Calculated properties

PtCuAu in I4mm; DFT-r2SCAN; unit cell volume: 88.38 Å³; number of formula units Z: 2; volume per atom: 14.73 Å³
ZrGeSi in Cmcm; DFT-r2SCAN; unit cell volume: 210.2 Å³; number of atoms in the cell: 12
SiSn in P3m1; PET-MAD-S 1.6 (machine-learned potential); unit cell volume: 163.9 Å³; number of formula units Z: 3; volume per atom: 27.31 Å³
Zn4MgO5 in Immm; DFT-r2SCAN; unit cell volume: 193.6 Å³; number of formula units Z: 2
Ag2SrSi2 in I4/mmm; DFT-PBEsol; unit cell volume (10 atoms): 195.4 Å³; volume per atom: 19.54 Å³
YbCl2 in Pnnm; DFT-PBEsol; unit cell volume: 156.1 Å³; number of formula units Z: 2; volume per atom: 26.01 Å³
ScTaO4 in I41md; DFT-r2SCAN; unit cell volume: 284.7 Å³; number of formula units Z: 4; volume per atom: 11.86 Å³
CdI2-type SiS2 in P-3m1; DFT (LDA); unit cell volume: 52.31 Å³; number of formula units Z: 1; volume per atom: 17.44 Å³
Al4Zn3LiCa2 in P-4m2; mBEEF; unit cell volume (10 atoms): 197.9 Å³
AgC2Sb in P-1; r²SCAN+rVV10; unit cell volume (Z = 20): 1345 Å³
TiCrNaO4 in P2_1/m; DFT-r2SCAN; unit cell volume: 167.4 Å³; number of atoms in the cell: 14
ZnMgO2 in C2/m; SevenNet-l3i5 (machine-learned potential); unit cell volume: 412.5 Å³; number of atoms in the cell: 32; volume per atom: 12.89 Å³
Zr2Nb in Cmcm; PET-OMAD-S (machine-learned potential) (remark: doubtful); unit cell volume: 245.4 Å³; number of atoms in the cell: 12
MoCr2V2 in Amm2; r²SCAN+rVV10; unit cell volume: 255.7 Å³; number of atoms in the cell: 20
WTaCr2N4 in P3m1; DFT-r2SCAN; unit cell volume (8 atoms): 89.98 Å³; volume per atom: 11.25 Å³
In3HfSc12 in P4/mmm; DFT-r2SCAN; unit cell volume: 374.6 Å³; number of atoms in the cell: 16
Pt7Sc in Fm-3m; DFT-r2SCAN; unit cell volume: 498.8 Å³; number of atoms in the cell: 32
Cs6FeZnCl10 in I-42m; DFT-PBEsol; unit cell volume: 1197 Å³; number of formula units Z: 2
Bi4S2SeTe3 in Imm2; MACE-MPA-0 (machine-learned potential); unit cell volume: 618.3 Å³; number of formula units Z: 2
BiAuNa2 in F-43m; DFT-r2SCAN; unit cell volume: 365.1 Å³; number of formula units Z: 4
GeOHF in P2_12_12_1; r²SCAN+D4; unit cell volume: 201.8 Å³; number of formula units Z: 4
Ru2La2MgLiSi4 in C222; r²SCAN+SOC; unit cell volume: 368.6 Å³; number of formula units Z: 2
VTaO5 in P2_1/m; PET-OMat-S (machine-learned potential); unit cell volume (14 atoms): 186.7 Å³
Nb2BiLiS4 in R-3m; r²SCAN+rVV10; unit cell volume (hexagonal axes, 24 atoms): 446.4 Å³; volume per atom: 18.60 Å³
beta-CuBr in P6_3mc; PET-OMAD-S (machine-learned potential); unit cell volume (4 atoms): 87.22 Å³
Pd4CoFe in P2_1/m; DFT-PBEsol; unit cell volume (Z = 2): 162.8 Å³; volume per atom: 13.57 Å³
Nd4PO4Cl in P-3m1; DFT-r2SCAN; unit cell volume (Z = 1): 194.6 Å³
GaAg2EuGe in I4mm; DFT-r2SCAN; unit cell volume: 207.9 Å³; number of atoms in the cell: 10; volume per atom: 20.79 Å³
LuWN3 in Pna21; DFT-r2SCAN; unit cell volume (20 atoms): 233.4 Å³; volume per atom: 11.67 Å³
PbPd3 in Pm-3m; DFT-PBEsol; unit cell volume (4 atoms): 65.83 Å³
Ruddlesden-Popper Ti2Ca3O7; r²SCANh; unit cell volume: 567.4 Å³; number of formula units Z: 4
Sb2CuSn in Fm-3m; MACE-MPA-0 (machine-learned potential); unit cell volume: 381.6 Å³; number of formula units Z: 4; volume per atom: 23.85 Å³